PBEsol gives Cu1 S2 Sc1 (space group #156) a unit-cell volume of 70.03 Å³ and a number of formula units Z of 1.
PBE gives HfNiGe (space group Pnma) a unit-cell volume of 184.8 Å³ and a number of formula units Z of 4.
PBE gives Suzuki-type Li6VCl8 a unit-cell volume of 1102 Å³ and a number of atoms in the cell of 60.
TPSS predicts that As1 Sc2 (space group #129) has a unit-cell volume of 118.6 Å³ and a number of formula units Z of 2.
SevenNet-0 (machine-learned potential) gives Lu1 O8 Sb2 Y1 (space group #5) a unit-cell volume of 301.0 Å³ and a number of atoms in the cell of 24.
r2SCAN+rVV10 predicts that vanadium disulfide (space group #194) has a unit-cell volume of 209.6 Å³ and a number of atoms in the cell of 12.
r2SCAN+U gives F9 K3 Ni2 Zn1 (space group #123) a unit-cell volume (15 atoms) of 195.6 Å³.
r2SCAN+rVV10 predicts that NaCo2(SeO4)2(OH)·H2O (space group Cm) has a unit-cell volume of 378.7 Å³ and a number of atoms in the cell of 36.
PET-OMat-S+D3(BJ) (machine-learned potential) predicts that Cd3HgS3Se (space group Pm) has a unit-cell volume (8 atoms) of 210.0 Å³ and a volume per atom of 26.25 Å³.
PBEsol gives Co2 Sn3 (space group #164) a unit-cell volume (5 atoms) of 86.47 Å³.
PBEsol gives Cl6 Cs2 Sn1 Zn1 (space group #225) a unit-cell volume (40 atoms) of 1134 Å³.
PBE gives GaScN2 (space group P3m1) a unit-cell volume (4 atoms) of 52.90 Å³.
HSE06 predicts that In4SbBi3 (space group P-43m) has a unit-cell volume of 300.2 Å³, a number of formula units Z of 1 and a volume per atom of 37.53 Å³.
r2SCAN+U predicts that Co3 Li1 O5 (space group #2) has a unit-cell volume (18 atoms) of 163.6 Å³.
PET-OMat-S (machine-learned potential) predicts that Mo1 V7 (space group #139) has a unit-cell volume (Z = 2) of 219.3 Å³.
r2SCAN gives Ca3Ga2Sn2 (space group Immm) a unit-cell volume (Z = 2) of 382.1 Å³ and a volume per atom of 27.29 Å³.